DFT results

Q: What does r2SCAN+D3(BJ) give for monoclinic SnBr2I2 (space group C2/c)?
A: The volume of the conventional unit cell is 830.4 Å³, the number of atoms in the cell is 20 and the volume per atom is 41.52 Å³.

Task: estimate the SevenNet-l3i5 (machine-learned potential) result for monoclinic VSi2C3 (space group Cm).
Answer: unit cell volume 259.2 Å³, number of formula units Z 4 and volume per atom 10.80 Å³

Q: What does DFT-HSE06 give for orthorhombic Bi2Th2O6Se (space group Pnnm)?
A: The unit cell volume (Z = 2) is 363.9 Å³ and the volume per atom is 16.54 Å³.

Task: estimate the r2SCAN+rVV10 result for cubic CsK7Si8 (space group Pa-3).
Answer: volume of the unit cell 2136 Å³, number of formula units Z 4 and volume per atom 33.37 Å³

Q: What does DFT-PBEsol give for monoclinic Mg3PBr3 (space group Pm)?
A: The unit-cell volume is 206.1 Å³, the number of formula units Z is 1 and the volume per atom is 29.45 Å³.

Q: What does r2SCAN+rVV10 give for orthorhombic CuS2 (space group Pnnm)?
A: The unit-cell volume is 96.84 Å³ and the number of formula units Z is 2.

Task: estimate the DFT-PBEsol result for trigonal Mo5RhPt2 (space group P3m1).
Answer: unit cell volume 120.6 Å³ and number of atoms in the cell 8

Task: estimate the DFT-r2SCAN result for tetragonal NiTi (space group P4/mmm).
Answer: unit cell volume 26.38 Å³ and number of atoms in the cell 2

Q: What does rVV10 give for Hf2Ti2Se5Te3 (space group Pm)?
A: The conventional cell volume is 317.5 Å³, the number of formula units Z is 1 and the volume per atom is 26.46 Å³.

Q: What does r2SCAN+U give for AlCrO3 (space group R-3)?
A: The unit cell volume (hexagonal axes) is 273.3 Å³, the number of formula units Z is 6 and the volume per atom is 9.110 Å³.

Q: What does DFT-r2SCAN give for LiBF4 (space group R3)?
A: The conventional cell volume (hexagonal axes) is 752.8 Å³ and the number of formula units Z is 9.

Q: What does DFT (LDA) give for cubic K2TeCl6 (space group Fm-3m)?
A: The unit-cell volume (36 atoms) is 943.8 Å³ and the volume per atom is 26.22 Å³.

Task: estimate the DFT-r2SCAN result for NbH2 (space group P63mc).
Answer: unit cell volume 46.92 Å³ and number of formula units Z 2

Task: estimate the vdW-DF-cx result for 1T-PtTe2.
Answer: unit-cell volume 73.44 Å³ and number of formula units Z 1

Task: estimate the DFT-r2SCAN result for MgAuP (space group P3m1).
Answer: conventional cell volume (Z = 2) 120.7 Å³

Q: What does DFT-r2SCAN give for orthorhombic Na2Si2O5 (space group Ccc2)?
A: The unit-cell volume (36 atoms) is 492.1 Å³.

Task: estimate the r2SCAN+rVV10 result for Cs8Ir3O8 (space group C2/m).
Answer: unit-cell volume (38 atoms) 1017 Å³

Task: estimate the PET-OMAD-S (machine-learned potential) result for orthorhombic ZrPt4Pd (space group Cmcm).
Answer: unit-cell volume (Z = 4) 373.4 Å³ and volume per atom 15.56 Å³

Q: What does r2SCANh give for spinel MnCr2S4?
A: The cell volume (Z = 8) is 1043 Å³.

Q: What does DFT-r2SCAN give for tetragonal Ni2B (space group I4/mcm)?
A: The volume of the conventional unit cell is 102.4 Å³ and the number of atoms in the cell is 12.

Task: estimate the r2SCAN+rVV10 result for monoclinic ZnIn2Br4 (space group P21).
Answer: cell volume (Z = 2) 441.4 Å³ and volume per atom 31.53 Å³

Task: estimate the DFT-PBE result for PbSnZr2O6 (space group P4/mmm).
Answer: unit-cell volume 146.4 Å³, number of formula units Z 1 and volume per atom 14.64 Å³

Task: estimate the DFT-r2SCAN result for orthorhombic Sr2YO3 (space group Immm).
Answer: unit-cell volume (12 atoms) 213.0 Å³

Q: What does PET-MAD-S 1.6 (machine-learned potential) give for tetragonal ScZn2Ge (space group P4/mmm)?
A: The conventional cell volume is 65.70 Å³, the number of formula units Z is 1 and the volume per atom is 16.43 Å³.